First-principles data

| compound | symmetry | functional | remark | result | measured |
|---|---|---|---|---|---|
| rhombohedral MnTiB2O6 | R-3 | r2SCAN+U | - | formation energy relative to the convex hull 4 meV per atom; volumetric mass density 3.82 g/cm3 | - |
| Cu3B7O13I | F-43c | r2SCAN meta-GGA | - | formation energy relative to the convex hull 14 meV per atom; cohesive energy 5.94 eV/atom; volumetric mass density 4.61 g/cm3; formation energy with SOC -2.051 eV/atom | density 4.608 g/cm³ (cubic boracite, X-ray density, X-ray diffraction) |
| monoclinic Tm2NdLi3Se6 | C2/m | r2SCAN meta-GGA | 4f levels left out | formation energy relative to the convex hull 5 meV per atom; volumetric mass density 5.80 g/cm3 | - |
| monoclinic NpPbTlBr6 | Cc | r2SCAN+rVV10 | - | formation energy relative to the convex hull 60 meV per atom; cohesive energy 3.53 eV/atom; volumetric mass density 6.22 g/cm3; formation energy with SOC -1.309 eV/atom | - |
| orthorhombic VRbO3 | Pbcm | r2SCAN meta-GGA | - | formation energy relative to the convex hull 0.0 meV per atom; cohesive energy 5.33 eV/atom; volumetric mass density 3.56 g/cm3 | - |
| rhombohedral Sr2PI | R-3m | r2SCAN+rVV10 | - | formation energy relative to the convex hull 0.0 meV per atom; cohesive energy 3.90 eV/atom; volumetric mass density 4.05 g/cm3; formation energy with SOC -1.675 eV/atom | - |
| monoclinic ErLa2Rb3Se6 | C2/m | r2SCAN+rVV10 | 4f levels left out | formation energy relative to the convex hull 9 meV per atom; volumetric mass density 5.04 g/cm3 | - |
| monoclinic PdAs2F8 | C2/m | r2SCAN+rVV10 | - | formation energy relative to the convex hull 132 meV per atom; cohesive energy 3.56 eV/atom; volumetric mass density 4.08 g/cm3 | - |